Calculated properties

Task: estimate the DFT-PBEsol result for La2C2N4ClF (Pm).
Answer: ΔHf -1.51 eV atom⁻¹

Q: What does DFT-r2SCAN give for MgTaNi2 (P4/mmm)?
A: The K0 is 127 GPa.